Cs<sub>2</sub>CePmS<sub>4</sub> (P2/m) by HSE06 hybrid DFT (remark: 4f levels left out) => calculated least direct gap 2.74 eV
Sr<sub>4</sub>SnN<sub>4</sub> (P-1) by HSE06 hybrid DFT => calculated least direct gap 1.74 eV, calculated band gap with spin-orbit coupling 1.65 eV, calculated least direct gap with spin-orbit coupling 1.74 eV
Be<sub>2</sub>SnGeAs<sub>4</sub> (I-4) by HSE06 hybrid DFT => calculated least direct gap 1.61 eV, calculated band gap with spin-orbit coupling 1.18 eV, calculated least direct gap with spin-orbit coupling 1.49 eV
Ba<sub>4</sub>Mn<sub>3</sub>HfO<sub>12</sub> (R-3m) by r²SCAN+U => calculated least direct gap 2.77 eV, calculated band gap with spin-orbit coupling 2.70 eV
Cs<sub>4</sub>(OH)I<sub>3</sub> (P4mm) by HSE06 hybrid DFT => calculated least direct gap 4.32 eV
orthorhombic PdS<sub>2</sub> by HSE06 hybrid DFT => calculated least direct gap 1.66 eV
FrTl<sub>4</sub>Br<sub>5</sub> (Immm) by r²SCAN+rVV10 => calculated least direct gap 2.87 eV, calculated band gap with spin-orbit coupling 2.57 eV, calculated least direct gap with spin-orbit coupling 2.61 eV
SrGaAsO (P6<sub>3</sub>mc) by HSE06 hybrid DFT => calculated least direct gap 2.15 eV, calculated band gap with spin-orbit coupling 2.05 eV
Bi4O4Se3 (Amm2) by GW (G0W0 from r²SCAN) => calculated least direct gap 1.72 eV, quasiparticle weight at valence top 0.76, quasiparticle weight at conduction bottom 0.80, calculated band gap with spin-orbit coupling 0.89 eV, calculated least direct gap with spin-orbit coupling 1.00 eV
Na2ZnSi2S6 (Cc) by HSE06 hybrid DFT => calculated least direct gap 4.39 eV, calculated band gap with spin-orbit coupling 4.33 eV
Cs2HfGe3O9 (P212121) by r²SCANh => calculated least direct gap 5.31 eV, density 4.74 g/cm³, energy above competing phases 22 meV/atom
Cs<sub>3</sub>Te<sub>2</sub>S (P-62m) by HSE06 hybrid DFT => calculated least direct gap 1.72 eV, calculated band gap with spin-orbit coupling 1.13 eV, calculated least direct gap with spin-orbit coupling 1.53 eV
Be<sub>2</sub>Si<sub>3</sub>CN<sub>4</sub> (P-4m2) by HSE06 hybrid DFT => calculated least direct gap 3.39 eV, density 3.28 g/cm³, energy above competing phases 35 meV/atom
Fe<sub>2</sub>BP<sub>3</sub>O<sub>12</sub> (P6<sub>3</sub>/m) by B3LYP => calculated least direct gap 4.08 eV
Rb<sub>2</sub>MnSc<sub>2</sub>Se<sub>6</sub> (C2/m) by HSE06 hybrid DFT => calculated least direct gap 0.75 eV
Bi<sub>2</sub>GeSe<sub>4</sub> (R3m) by HSE06 hybrid DFT => calculated least direct gap 0.46 eV, calculated band gap with spin-orbit coupling 0.00 eV